Calculated properties

r2SCAN + spin-orbit coupling run on BiSb7Te12 (C2/m) (remark: The undoped crystal's own electrons and holes change the coefficient by 10 μV/K or more up to 10¹⁸ per cm³ at 300 K, up to 10¹⁹ at 600 K and up to 10²⁰ at 900 K, and the second set's often at heavier doping and lower temperature too. Those values hang on the gap, and on giving electrons and holes the same relaxation time. r2SCAN usually makes a gap too narrow. In the DFT code and without spin-orbit coupling, HSE06 gives these bands a gap of 0.48 eV) finished: undoped Seebeck coefficient at 300 K in the density-of-states scattering model = -169 μV K⁻¹, undoped Seebeck coefficient at 600 K in the density-of-states scattering model = -88 μV K⁻¹, undoped Seebeck coefficient at 900 K in the density-of-states scattering model = -63 μV K⁻¹
r2SCAN + spin-orbit coupling run on Cs2PdSb2 (Cmcm) (remark: The undoped crystal's own electrons and holes change the coefficient by 10 μV/K or more up to 10¹⁹ per cm³ at 900 K, and the second set's often at heavier doping and lower temperature too. Those values, of which some even have their sign reversed, hang on the gap, and on giving electrons and holes the same relaxation time. HSE06 gives these bands a gap of 1.23 eV) finished: undoped Seebeck coefficient at 600 K in the density-of-states scattering model = -654 μV K⁻¹, undoped Seebeck coefficient at 900 K in the density-of-states scattering model = -488 μV K⁻¹
HSE06 + spin-orbit coupling run on AlSnSe₂ (I4/mcm) finished: undoped Seebeck coefficient at 300 K in the density-of-states scattering model = 29 μV K⁻¹, undoped Seebeck coefficient at 600 K in the density-of-states scattering model = 44 μV K⁻¹, undoped Seebeck coefficient at 900 K in the density-of-states scattering model = 57 μV K⁻¹
r2SCAN + spin-orbit coupling run on KSmTe₂ (R3̄m) finished: undoped Seebeck coefficient at 600 K in the density-of-states scattering model = 673 μV K⁻¹, undoped Seebeck coefficient at 900 K in the density-of-states scattering model = 385 μV K⁻¹